formula & space group & functional & volume of the conventional unit cell (4 atoms) [Å³] \\
\hline
tetragonal MgS$_{2}$Zn & P$\bar{4}$m2, no. 115 & SevenNet-0 (machine-learned potential) & 86.72 \\